compound & symmetry & functional & remark & total magnetic moment [μB/formula unit] \\
\hline
CrMn$_{2}$O$_{5}$ & No. 13 & r2SCAN+U & - & 10.0 \\
AlTaTi$_{2}$C$_{2}$ & No. 194 & r2SCAN & - & 0.00 \\
Hf$_{2}$Ca$_{3}$Ge & No. 11 & r2SCAN & - & 0.35 \\
ZrCrAgSe$_{4}$ & No. 10 & PBE & another spin order may be lower & 3.00 \\
Pt$_{2}$Co$_{3}$Fe$_{3}$ & No. 25 & PBEsol & another spin order may be lower & 14.08 \\
Fe$_{2}$LiCs$_{5}$F$_{12}$ & No. 166 & r2SCAN+U & - & 0.00 \\
CaGaP & Cmcm & r2SCAN & - & 0.00 \\
MoV$_{2}$TiO$_{6}$ & No. 146 & r2SCAN+U & - & 0.00 \\
AlCr$_{6}$V$_{5}$ & No. 71 & r2SCAN & - & 6.99 \\
SnGa$_{2}$Te$_{4}$ & No. 97 & r2SCAN+rVV10 & - & 0.00 \\
VMgO$_{3}$ & No. 2 & r2SCAN+U & - & 0.00 \\
AlIr$_{2}$Ca & No. 166 & r2SCAN & - & 0.00 \\
Al$_{4}$SmSr & No. 216 & r2SCAN & 4f moments left out & 0.00 \\
BaAuFeAs2 & F222 & RPBE & - & 0.00 \\
AuCeGe & No. 186 & mBEEF & other calculations of this phase find no net moment & 1.02 \\
Ru$_{2}$NbTi & No. 65 & r2SCAN & - & 0.00 \\
Rb$_{2}$SiO$_{3}$ (rubidium metasilicate) & No. 63 & PBE & - & 0.00 \\
Ni3Sn-type InNi$_{3}$ & - & BEEF-vdW & - & 0.49 \\
CrPCl & P3m1 & HSE06 & another spin order may be lower & 2.00 \\
CdNi$_{3}$Ge$_{2}$ & No. 191 & r2SCAN & - & 0.00 \\
Al$_{2}$VTi$_{2}$ & No. 38 & r2SCAN & - & 0.00 \\
Mn6Ga2SnSi3 & Cmmm & LDA & another spin order may be lower & 9.28 \\
CaNi2O2 & P-3m1 & r2SCAN & - & 0.00 \\
PbGaSrH & No. 156 & HSE06 & - & 0.00 \\